{"compound": "Cs2K3NaCl6", "space_group": "#12", "method": "r2SCAN+rVV10", "splitting of the top two valence bands [eV]": 0.00}
{"compound": "tin tungstate", "space_group": "#14", "method": "DFT-r2SCAN", "splitting of the top two valence bands [eV]": 0.00}
{"compound": "SrZnPoO5", "space_group": "C2/c", "method": "DFT-r2SCAN", "splitting of the top two valence bands [eV]": 0.00}
{"compound": "ZnBeTe2", "space_group": "#160", "method": "r2SCAN+rVV10", "splitting of the top two valence bands [eV]": 0.00}
{"compound": "Ba2IrTaO6", "space_group": "#225", "method": "DFT-r2SCAN", "splitting of the top two valence bands [eV]": 0.00}
{"compound": "Rb2NbO2F3", "space_group": "Pnma", "method": "DFT-r2SCAN", "splitting of the top two valence bands [eV]": 0.00}
{"compound": "Ca3SbP", "space_group": "#12", "method": "r2SCAN+rVV10", "splitting of the top two valence bands [eV]": 0.63}
{"compound": "Ag4TeO5", "space_group": "#87", "method": "DFT-r2SCAN", "splitting of the top two valence bands [eV]": 0.18}
{"compound": "La2ONCl", "space_group": "#12", "method": "DFT-r2SCAN", "splitting of the top two valence bands [eV]": 0.05}
{"compound": "Li8N2Se", "space_group": "I41md", "method": "DFT-r2SCAN", "splitting of the top two valence bands [eV]": 0.00}
{"compound": "Ca3MgTe4", "space_group": "#65", "method": "r2SCAN+rVV10", "splitting of the top two valence bands [eV]": 0.00}
{"compound": "ErBe3P3", "space_group": "R-3", "method": "DFT-r2SCAN", "splitting of the top two valence bands [eV]": 0.00}
{"compound": "CaMg2FeH8", "space_group": "#164", "method": "DFT-r2SCAN", "splitting of the top two valence bands [eV]": 0.02}
{"compound": "CsZrBS4", "space_group": "#11", "method": "DFT-r2SCAN", "splitting of the top two valence bands [eV]": 0.47}
{"compound": "SnTe3O8", "space_group": "Ia-3", "method": "DFT-r2SCAN", "splitting of the top two valence bands [eV]": 0.00}
{"compound": "SrAgRhF6", "space_group": "#149", "method": "DFT-r2SCAN", "splitting of the top two valence bands [eV]": 0.00}